DFT results

| Compound | Symmetry | Functional | Result |
|---|---|---|---|
| B2 GaRu | Pm3̄m, #221 | DFT-PBE | conventional cell volume 27.76 Å³; number of atoms in the cell 2 |
| MoS₂Se₂W | Cm, #8 | r2SCAN+rVV10 | conventional cell volume (12 atoms) 232.8 Å³ |
| C₈H₈N₄O₂ | P2₁/c, #14 | r2SCAN+D3(BJ)-ATM | conventional cell volume (Z = 2) 386.3 Å³ |
| lithium oxide | P4₂/mnm, #136 | PET-OMAD-S (machine-learned potential) | conventional cell volume 56.02 Å³; number of formula units Z 2 |
| PS₃Sb₂Sc₆ | C2/m, #12 | PET-OMAD-S (machine-learned potential) | conventional cell volume (24 atoms) 471.9 Å³ |
| Ti3GeO8 | Cmmm | MACE-MPA-0+D3(BJ) (machine-learned potential) | conventional cell volume 245.6 Å³; number of formula units Z 2 |
| Ca₆Se₈Zr | Fm3̄m, #225 | DFT (LDA) | conventional cell volume 1521 Å³; number of atoms in the cell 60 |
| silver tellurite | C2/m, #12 | r2SCAN+rVV10 | conventional cell volume 442.3 Å³; number of atoms in the cell 24 |
| ordered Sr₀.₅Ca₀.₅Mg | C2/m, #12 | DFT-HSE06 | conventional cell volume 276.5 Å³; number of atoms in the cell 8 |
| Hf2Zr2RuRh3 | Cm | DFT-PBEsol | conventional cell volume (32 atoms) 554.1 Å³ |
| As₂O₈Zn₃ | P1̄, #2 | DFT-r2SCAN | conventional cell volume 157.7 Å³; number of atoms in the cell 13 |
| Cu2CdGeTeSe3 | Cm | B3LYP | conventional cell volume 417.4 Å³; number of atoms in the cell 16 |
| InAlPSb | P3m1 | DFT-PBE | conventional cell volume 111.8 Å³; number of atoms in the cell 4 |
| CHf₄O | P2/m, #10 | DFT-r2SCAN | conventional cell volume (6 atoms) 94.82 Å³; volume per atom 15.80 Å³ |
| Al₁₁In | Amm2, #38 | DFT-PBEsol | conventional cell volume (24 atoms) 410.0 Å³; volume per atom 17.08 Å³ |
| SiC | P63/mmc | DFT-PBEsol | conventional cell volume 33.59 Å³; number of atoms in the cell 4 |
| TiCuAl2 | R3m | DFT-r2SCAN | conventional cell volume (hexagonal axes) 178.1 Å³; number of atoms in the cell 12 |
| AlGaN₂ | P3m1, #156 | DFT-r2SCAN | conventional cell volume 43.66 Å³; number of formula units Z 1; volume per atom 10.92 Å³ |
| Br₅Cs₂RbSr | P2₁, #4 | DFT-r2SCAN | conventional cell volume (Z = 2) 716.9 Å³; volume per atom 39.83 Å³ |
| Cr₃Ni | Pm3̄n, #223 | DFT-PBEsol | conventional cell volume 87.66 Å³; number of atoms in the cell 8 |
| hafnium silicate | I4₁/amd, #141 | r2SCAN-L | conventional cell volume (24 atoms) 257.6 Å³ |
| K2ZrPoO6 | Fm-3m | PET-MAD-S 1.6 (machine-learned potential) | conventional cell volume (Z = 4) 562.6 Å³ |
| MoNb2WSe8 | Pmm2 | r2SCAN+D3(BJ) | conventional cell volume 254.7 Å³; number of formula units Z 1 |
| LaMg₂O₆Ta | R3̄, #148 | DFT-PBEsol | conventional cell volume (hexagonal axes, Z = 3) 383.1 Å³ |